DFT results

We ran r2SCAN+rVV10 with the gap of HSE06, with independent particles on 2H-MoS$_2$ (space group P6$_3$/mmc) and found that its imaginary part of the film's refractive index at 365 nm is 2.40 and its film refractive index at 365 nm is 3.77.
When Mg2MnGa6 (space group R-3m) is calculated with r2SCAN, with independent particles, the imaginary part of the film's refractive index at 365 nm is 4.14 and the film refractive index at 365 nm is 2.01.
We ran r2SCAN+rVV10 with the gap of HSE06, with independent particles on Li4In7AlGe4Sb4 (space group P2) and found that its imaginary part of the film's refractive index at 365 nm is 2.73 and its film refractive index at 365 nm is 4.17.
We ran r2SCAN, with independent particles on hexagonal Sc$_2$Cu$_3$Si (space group P6$_3$/mmc) and found that its imaginary part of the film's refractive index at 365 nm is 2.38 and its film refractive index at 365 nm is 2.17.